Calculated properties

Compound; Space group; Theory; Bulk modulus [GPa]; experiment
intermetallic Gd4RhCd; F-43m, no. 216; r²SCAN; 58; -
lanthanum cobalt silicide (LaCo5Si3); Cmcm, no. 63; r²SCAN; 145; -
LuGeS; P4/nmm, no. 129; PET-MAD-S 1.6 (machine-learned potential); 89; -
CaYAl4; F-43m; r²SCAN; 73; -
hexagonal cadmium monosulfide; -; vdW-DF2; 46; bulk modulus = 64.3 GPa
MnSi2 (manganese disilicide); C2/m, no. 12; r²SCAN; 205; -
W5B21; P63/m; PBE; 283; -
Ag5Cl7; P-1; r2SCAN+rVV10; 36; -